Computed values

crystal, symmetry, functional, remark, result
As2BaNiRu, I-4m2, AM05, -, volume of the conventional unit cell 199.0 Å³; number of formula units Z 2
CoTa2, I4/mcm, LAK, -, volume of the conventional unit cell 191.8 Å³; number of atoms in the cell 12
AuBr3Li2, R-3m, r2SCAN+rVV10, -, volume of the conventional unit cell (hexagonal axes) 421.0 Å³; number of atoms in the cell 18
Sr2CaZn, P4/mmm, DFT (r2SCAN), -, volume of the conventional unit cell 155.6 Å³; number of atoms in the cell 4
Fe4InTi6Zn, I4/mmm, DFT (r2SCAN), -, volume of the conventional unit cell (Z = 2) 339.7 Å³; volume per atom 14.15 Å³
pyrite-type rhodium ditelluride, -, DFT-PBEsol, -, volume of the conventional unit cell 269.1 Å³; number of formula units Z 4; volume per atom 22.43 Å³
LiScSn2, P4/mmm, DFT (r2SCAN), -, volume of the conventional unit cell 85.52 Å³; number of formula units Z 1; volume per atom 21.38 Å³
Cu15Fe3Sc16AlTiO38N, Cm, r2SCAN+U, -, volume of the conventional unit cell (150 atoms) 1845 Å³
ZB indium phosphide, -, DFT (LDA), -, volume of the conventional unit cell 197.0 Å³; number of atoms in the cell 8
YSeF (yttrium fluoroselenide), P63/mmc, r2SCAN+D3(BJ), -, volume of the conventional unit cell (12 atoms) 254.1 Å³; volume per atom 21.18 Å³
FeSTe, Pmn21, MACE-MPA-0 (machine-learned potential), doubtful: it relaxed to a cell whose proportions differ from the given one's by over 8%, volume of the conventional unit cell 103.1 Å³; number of atoms in the cell 6; volume per atom 17.18 Å³
ReVS4, P-6m2, PBE+D3(BJ), -, volume of the conventional unit cell 97.06 Å³; number of atoms in the cell 6
In5Sn2, C2/m, DFT (r2SCAN), -, volume of the conventional unit cell 377.2 Å³; number of atoms in the cell 14
Ag2Br8CeSr, P-1, r2SCAN+rVV10, -, volume of the conventional unit cell 381.7 Å³; number of formula units Z 1
RaSrAt4, P21/m, r2SCAN+rVV10, -, volume of the conventional unit cell 598.9 Å³; number of atoms in the cell 12
ordered VW0.5Mo0.5, Fm-3m, OFR2, -, volume of the conventional unit cell (16 atoms) 227.2 Å³
AuK2Sb, Cmcm, DFT (r2SCAN), -, volume of the conventional unit cell 542.7 Å³; number of formula units Z 4
In4C4PH12F13, R3m, DFT (r2SCAN), -, volume of the conventional unit cell (hexagonal axes) 1111 Å³; number of atoms in the cell 102; volume per atom 10.89 Å³
F5OV2, P1, r2SCAN+U, -, volume of the conventional unit cell (Z = 4) 401.9 Å³
PbSrNb2O6, P4/mmm, DFT-PBE, -, volume of the conventional unit cell 135.1 Å³; number of formula units Z 1; volume per atom 13.51 Å³
monoclinic Cu2SiS3, Cc, CHGNet 0.3.0 (machine-learned potential), -, volume of the conventional unit cell 426.7 Å³; number of formula units Z 4
In6O8TaV, Pmm2, DFT-PBEsol, -, volume of the conventional unit cell 297.1 Å³; number of atoms in the cell 16; volume per atom 18.57 Å³
Sc6Ni5Al7, P-6, DFT-PBE, -, volume of the conventional unit cell 295.2 Å³; number of atoms in the cell 18
Ce2Co2GeSi5, Amm2, hybrid DFT (HSE06), -, volume of the conventional unit cell (20 atoms) 316.3 Å³